Simulation summary

Q: What does r2SCAN+rVV10 give for Fm-3m KF(100) on P31c Si3N4(10-10)?
A: The work of separation is 1.42 J m-2, the shortest nearest-neighbor distance across the interface is 1.63 Å and the interfacial dipole shift is -1.90 eV.

Task: estimate the r2SCAN+rVV10 result for Ge₂Sb₂Te₅(0001) with an AgTcO₄(001) overlayer.
Answer: work of separation 0.34 J m-2, shortest nearest-neighbor distance across the interface 3.08 Å and interfacial dipole shift 1.04 eV

Q: What does r2SCAN+rVV10 give for Ni₂In₃(0001) with a MoB₂(101̄4) overlayer?
A: The work of separation is 2.16 J m-2, the shortest nearest-neighbor distance across the interface is 2.08 Å and the work function of the film minus that of the substrate is 0.60 eV.

Q: What does r2SCAN+rVV10 give for GaSb(111)A with a BaMg₂As₂(0001) overlayer?
A: The work of separation is 1.03 J m-2, the shortest nearest-neighbor distance across the interface is 2.57 Å and the interfacial dipole shift is -1.03 eV.

Task: estimate the r2SCAN+rVV10 result for R-3m MgCN2(01-12) on Pa-3 MgTe2(100).
Answer: work of separation 0.45 J m-2, shortest nearest-neighbor distance across the interface 2.23 Å and interfacial dipole shift -1.10 eV

Task: estimate the r2SCAN+rVV10 result for InPS₄(100) with a NaRhO₂(0001) overlayer.
Answer: work of separation 0.68 J m-2, shortest nearest-neighbor distance across the interface 2.86 Å and interfacial dipole shift -3.10 eV

Task: estimate the r2SCAN+rVV10 result for MgSiAs₂(001) with a CdGeAs₂(100) overlayer, fit 3.
Answer: work of separation 2.06 J m-2, distance between the closest film and substrate atoms 2.29 Å and potential step due to the interface dipole -0.38 eV

Q: What does r2SCAN+rVV10 give for TiS₂(0001) with a SiO₂(101) [P4₁2₁2] overlayer?
A: The work of separation is 0.890 J m-2, the shortest nearest-neighbor distance across the interface is 1.64 Å and the interfacial dipole shift is 1.56 eV.

Task: estimate the r2SCAN+rVV10 result for Ir(111) with an YNi₂(110) overlayer.
Answer: work of separation 4.54 J m-2, shortest nearest-neighbor distance across the interface 2.34 Å and work function of the film minus that of the substrate -1.53 eV

Q: What does r2SCAN+rVV10 give for InSb(110) with a BeSiN₂(010) overlayer?
A: The work of separation is 0.68 J m-2, the shortest nearest-neighbor distance across the interface is 2.13 Å and the interfacial dipole shift is 0.70 eV.

Q: What does r2SCAN+rVV10 give for Ca₅P₃O₁₂F(112̄0) with a Ge₄As₂Te₇(0001) overlayer?
A: The work of separation is 0.31 J m-2, the shortest nearest-neighbor distance across the interface is 2.69 Å and the interfacial dipole shift is 0.23 eV.

Task: estimate the r2SCAN+rVV10 result for Fm-3m TaN(100) on I41/amd YSi2(001).
Answer: work of separation 1.87 J m-2, shortest nearest-neighbor distance across the interface 2.23 Å and work function of the film minus that of the substrate -1.43 eV